DFT results

r2SCAN+rVV10 gives rhombohedral Bi₇SnIn₁₂ [No. 148] an average Bader volume of In of 25.7 Å3, an average Bader volume of Sn of 27.0 Å3 and an average Bader volume of Bi of 33.8 Å3.
DFT (r2SCAN) predicts that AgBSe2 [I-42d] has a mean Bader charge on silver atoms of 0.36 e, a mean Bader charge on boron atoms of 0.79 e and a mean Bader charge on selenium atoms of -0.58 e.
DFT (r2SCAN) predicts that orthorhombic Cu₂AsTeSe₂ [No. 36] has a 3d orbital population per Cu atom (occupied states) of 9.7, a copper 3d band centre (filled states only, Fermi level at zero) of -2.34 eV, a 4s orbital population per As atom (occupied states) of 1.8, an arsenic 4s band centre (filled states only, Fermi level at zero) of -10.94 eV, a 4p orbital population per As atom (occupied states) of 3.0 and a 5s orbital population per Te atom (occupied states) of 1.8.
DFT (r2SCAN) predicts that Li4MoO5 [P-1] has a linear pressure coefficient of E_g of -7.8 meV/GPa, a calculated hydrostatic deformation potential of the gap (dE_g/dlnV) of 0.65 eV, a calculated direct-gap volume deformation potential a_V of 0.29 eV and a bulk modulus of 83.7 GPa.
DFT (r2SCAN) gives tetragonal AlTiZr₂ [No. 123] a logarithmic derivative of the magnetic moment with respect to volume of 7.38 and a bulk modulus of 90.8 GPa.
r2SCAN+rVV10 predicts that monoclinic ZrInCuTe₃ [No. 11] has a single-crystal elastic constant C11 of 42.0 GPa, a single-crystal elastic constant C12 of 18.0 GPa, a single-crystal elastic constant C13 of 31.0 GPa, a single-crystal elastic constant C22 of 76.7 GPa, a single-crystal elastic constant C23 of 19.0 GPa and a single-crystal elastic constant C33 of 52.6 GPa.
r2SCAN+D3(BJ) predicts that monoclinic CAsF₅N₂OSe₂ [No. 14] has a conduction-band effective mass of 4.12 m_0.
DFT (r2SCAN) predicts that tetragonal Rh₄LaBa₂Sb₃ [No. 115] has a net spin magnetic moment including spin–orbit interaction of 0.65 μB per formula unit.
r2SCAN+rVV10 predicts that 62SiO₂–8.7Al₂O₃–17.4MgO–12SrO glass (mol%) (remark: a learned potential made the glass) has a density of 2.787 g/cm3, a modulus of elasticity in tension of 78.797 GPa, an avg. CN of cations of 4.469, a bond length (mean) of 1.890 angstrom and an energy of formation from the elements of -3.060 eV per atom.
r2SCAN+rVV10 gives monoclinic C₉H₆BrNO [No. 14] an abs(C_Q) for N of 5.93 MHz, a highest NQR transition frequency for N of 5.53 MHz, a V_zz(Br) of 73.7 ×10²¹ V/m², an asymmetry parameter η of the Br EFG tensor of 0.11, an abs(C_Q) for Br of 550 MHz and a highest NQR transition frequency for Br of 276 MHz.
r2SCAN+rVV10 predicts that BiIn2SbTe4 [P2/m] has a 5p orbital population per In atom (occupied states) of 1.4, a 5s orbital population per Sb atom (occupied states) of 1.9, an antimony 5s band centre (filled states only, Fermi level at zero) of -9.39 eV, a 5p orbital population per Sb atom (occupied states) of 2.8, an antimony 5p band centre (filled states only, Fermi level at zero) of -4.04 eV and a 5s orbital population per Te atom (occupied states) of 1.8.
DFT (LDA) predicts that Li3Au8 [C2/m] (remark: doubtful: it includes the strain energy of another functional's geometry) has a formation energy per atom of -0.33 eV per atom.
DFT (r2SCAN) gives interstitial Cl at the Ge/Si(110) interface (at a coverage of 1.59 × 10¹⁴ atoms cm⁻²) (remark: another sort of site lies lower) an E_seg (from bulk Si) of -0.12 eV, an E_seg (from bulk Ge) of 0.00 eV and a partitioning energy (bulk Ge minus bulk Si) of -0.12 eV.
DFT (r2SCAN) gives Ti5FeSb2 [I4/mcm] a modulus of elasticity in shear of 60 GPa and a modulus of elasticity in tension of 155 GPa.
hybrid DFT (HSE06) predicts that the Y–O complex (Y_Al–Oᵢ) in α-alumina (remark: Y_Al–O_i(-2) is lower with its parts further apart; shallow levels aren't counted) has a min. stable charge state of -2 e.
HSE06+BSE gives orthorhombic VSc₂AsO₈ [No. 38] a ground-state direct-exciton binding energy of 1.212 eV, an energy of the lowest optically active exciton of 3.674 eV and an index of refraction at 589 nm (excitons included) of 2.084.
DFT (r2SCAN) gives monoclinic Cd₃ZnTe₃S [No. 8] a volume of 30.8 Å3/atom.
DFT (r2SCAN) predicts that monoclinic WLaO₄Br [No. 12] has a V_zz(Br) of 6.64 ×10²¹ V/m², an asymmetry parameter η of the Br EFG tensor of 0.21, an abs(C_Q) for Br of 49.6 MHz and a highest NQR transition frequency for Br of 25.0 MHz.
r2SCAN+rVV10 gives orthorhombic CuYBaO₃ [No. 64] a density of 5.68 g/cm3, a signed distance to the hull of all other phases (positive above) of 53 meV/atom and a cohesive energy per atom of 5.93 eV per atom.
r2SCAN+rVV10 predicts that triclinic C₁₃H₁₀CdFNO₅ [No. 2] has a hull distance of 209 meV/atom, a cohesive energy per atom of 5.13 eV per atom and a density of 2.06 g/cm3.
rev-vdW-DF2 predicts that cubic barium hexaboride (BaB₆) [No. 221] has an elastic stiffness coefficient c33 of 393 GPa, an elastic stiffness coefficient c44 of 108 GPa and an elastic stiffness coefficient c66 of 108 GPa.
DFT (r2SCAN) gives monoclinic GaAgCa [No. 12] a Ca-3d N(E_F) per eV per Ca atom of 0.38, an Ag-4d N(E_F) per eV per Ag atom of 0.044, a Ga-4s N(E_F) per eV per Ga atom of 0.036 and a Ga-4p N(E_F) per eV per Ga atom of 0.49.
r2SCAN+rVV10 predicts that monoclinic MgPb₂I₆ [No. 12] has a hull distance of 16 meV/atom, a cohesive energy per atom of 2.74 eV per atom, a density of 5.52 g/cm3 and a SOC-corrected formation energy of -0.815 eV per atom.
r2SCAN+rVV10 gives P3221 SiO2(10-10) on R3m MoS2(0001) a shortest interfacial contact distance of 2.61 angstrom.
DD-RSH-CAM predicts that cubic pyrochlore calcium pyrotantalate has a calculated electronic band gap of 4.56 eV.
DFT (r2SCAN) gives the (110) surface of Ni2MnAl [Fm-3m] (ending in Ni2MnAl over Ni2MnAl) a local magnetic moment of the topmost Ni atoms of 0.48 μB and a local magnetic moment of the topmost Mn atoms of 3.95 μB.
DFT (r2SCAN) gives trigonal BiZnSrH [No. 156] a first-neighbor distance r(Zn–H) of 1.69 angstrom, a first-neighbor distance r(Sr–H) of 2.63 angstrom and a first-neighbor distance r(Zn–Bi) of 2.73 angstrom.
PET-OMAD-S (machine-learned potential) gives monoclinic VTiSi₂ [No. 10] an isotropic shear modulus μ (Hill approximation) of 56.13 GPa, an aggregate Young's modulus Y (VRH) of 150.0 GPa, a Poisson's ratio from the Hill-averaged bulk and shear moduli of 0.336, a speed of sound (longitudinal, polycrystalline) of 6.887 km s⁻¹, an aggregate shear-wave velocity V_S of 3.421 km s⁻¹ and an elastic-constant Debye temperature T_D of 481.0 K.
vdW-DF3-opt2 predicts that monoclinic ZrTeS₄ [No. 10] (remark: doubtful: it includes the strain energy of another functional's geometry) has a formation energy per atom of -0.87 eV per atom.
DFT (PBEsol) predicts that tetragonal KO₈ [No. 107] has a density of states within about 0.2 eV of the Fermi energy of 0.432 states/eV per atom.
DFT (r2SCAN) gives rhombohedral GaAg₂Sr [No. 166] an aggregate shear-wave velocity V_S of 1.862 km s⁻¹ and an elastic-constant Debye temperature T_D of 213.4 K.
DFT (r2SCAN) gives monoclinic Ga₂Bi₂BaO₇ [No. 5] a Ba-projected ⟨ω_ph⟩ of 90 cm^-1, a Bi-projected ⟨ω_ph⟩ of 109 cm^-1, a Ga-projected ⟨ω_ph⟩ of 248 cm^-1 and an O-projected ⟨ω_ph⟩ of 409 cm^-1.